Computed values

[r²SCAN] GdNi3AlB in P6/mmm: unit-cell volume = 156.1 Å³, number of atoms in the cell = 12, volume per atom = 13.01 Å³
[SOGGA] Ga₄CuNi₅ in P4/mmm: cell volume = 115.4 Å³, number of formula units Z = 1
[rVV10] Nb2Si4C5 in R-3m: volume of the conventional unit cell (hexagonal axes, 33 atoms) = 383.4 Å³
[r²SCAN] Pt₄PdLa in Cmmm: unit cell volume = 223.7 Å³, number of atoms in the cell = 12
[TPSS] NiIn4 in Im-3m: unit cell volume = 229.0 Å³, number of formula units Z = 2
[r²SCAN] In8As7Sb in P-4m2: cell volume = 469.1 Å³, number of formula units Z = 1
[SevenNet-0 (machine-learned potential)] Sn₂CGe in Fmm2: conventional cell volume (Z = 4) = 432.4 Å³, volume per atom = 27.02 Å³
[PBEsol] Sn₂ZnNi₄Y in R3̄m: volume of the conventional unit cell (hexagonal axes) = 372.2 Å³, number of formula units Z = 3
[PBE] AlIrY in Imma: cell volume (12 atoms) = 221.7 Å³
[PBEsol] cubic Cs3AlF6 in Fm-3m: conventional cell volume = 783.5 Å³, number of formula units Z = 4
[r²SCAN] IrGa2 in C2/m: unit-cell volume = 185.2 Å³, number of atoms in the cell = 12
[PET-OMat-S (machine-learned potential)] Pt2Si in P-62m: volume of the conventional unit cell = 133.9 Å³, number of formula units Z = 3, volume per atom = 14.87 Å³